DFT results

crystal & space group & method & result & measured \\
\hline
monoclinic RbGaSn2O6 & C2/m, #12 & DFT-r2SCAN & mass per unit volume 5.67 g/cm^3; signed distance to the hull of all other phases (positive above) 20 meV atom⁻¹; cohesive energy (E_coh) 4.62 eV per atom & - \\
rhombohedral Rb2Na2BaP2 & R-3m, #166 & r2SCAN+rVV10 & mass per unit volume 2.96 g/cm^3; signed distance to the hull of all other phases (positive above) 60 meV atom⁻¹; cohesive energy (E_coh) 2.47 eV per atom & - \\
orthorhombic lanthanum dititanate & Cmc21, #36 & DFT-r2SCAN & mass per unit volume 5.78 g/cm^3; signed distance to the hull of all other phases (positive above) 6 meV atom⁻¹; cohesive energy (E_coh) 7.01 eV per atom & La2Ti2O7 (P21): density = 5.6 g/cm³ \\
rhombohedral RbLaO2 & R-3m, #166 & DFT-r2SCAN & mass per unit volume 5.38 g/cm^3; signed distance to the hull of all other phases (positive above) -117 meV atom⁻¹; cohesive energy (E_coh) 5.42 eV per atom & - \\
orthorhombic AgBaGdTe3 & Cmcm, #63 & DFT-PBE & mass per unit volume 6.53 g/cm^3; cohesive energy (E_coh) 3.85 eV per atom & - \\
rhombohedral Co2Cr3O8 & R-3m, #166 & DFT-r2SCAN & mass per unit volume 4.95 g/cm^3; signed distance to the hull of all other phases (positive above) 85 meV atom⁻¹; cohesive energy (E_coh) 5.15 eV per atom; electronic density of states at the Fermi level N(EF) 0.40 per eV per atom & - \\
AlB2-type titanium diboride & P6/mmm, #191 & r2SCAN+rVV10 & mass per unit volume 4.54 g/cm^3; cohesive energy (E_coh) 6.97 eV per atom; electronic density of states at the Fermi level N(EF) 0.123 per eV per atom & density = 4.5 g/cm³ (hexagonal, hP3), cohesive energy = 435 kcal/mol (298 K) \\
cubic RuCu2Al & Fm-3m, #225 & DFT-r2SCAN & mass per unit volume 8.373 g/cm^3; mean nearest-neighbour distance 2.542 angstrom; cell parameter a 5.871 angstrom; average distance from the Ru site to its 8 nearest neighbors 2.542 angstrom & - \\
rhombohedral KLuO2 & R-3m, #166 & DFT-r2SCAN & mass per unit volume 6.72 g/cm^3; signed distance to the hull of all other phases (positive above) -166 meV atom⁻¹; cohesive energy (E_coh) 5.73 eV per atom & - \\
ThCoGe3 & I4mm & DFT-PBEsol & mass per unit volume 9.52 g/cm^3; electronic density of states at the Fermi level N(EF) 0.32 per eV per atom & - \\
trigonal Mg3Ta6O11 & P-3m1, #164 & DFT-r2SCAN & mass per unit volume 9.38 g/cm^3; signed distance to the hull of all other phases (positive above) 2 meV atom⁻¹; cohesive energy (E_coh) 6.89 eV per atom & - \\
triclinic BaZnSi2Te6 & P1, #1 & r2SCAN+rVV10 & mass per unit volume 5.21 g/cm^3; cohesive energy (E_coh) 3.44 eV per atom & - \\
orthorhombic Ta6Nb4Os2Au3 & Cmmm, #65 & DFT-r2SCAN & mass per unit volume 15.56 g/cm^3; signed distance to the hull of all other phases (positive above) 156 meV atom⁻¹; cohesive energy (E_coh) 6.80 eV per atom; electronic density of states at the Fermi level N(EF) 0.88 per eV per atom & - \\
trigonal CdMn2O8 & P-3m1, #164 & r2SCAN+rVV10 & mass per unit volume 3.94 g/cm^3; signed distance to the hull of all other phases (positive above) 236 meV atom⁻¹; cohesive energy (E_coh) 4.01 eV per atom & - \\
monoclinic GaBS3 & Cc, #9 & DFT-r2SCAN & mass per unit volume 3.33 g/cm^3; cohesive energy (E_coh) 4.15 eV per atom & - \\
hexagonal Hf3Mo2Si3 & P63/mcm, #193 & DFT-r2SCAN & mass per unit volume 10.21 g/cm^3; cohesive energy (E_coh) 6.26 eV per atom; electronic density of states at the Fermi level N(EF) 0.33 per eV per atom & - \\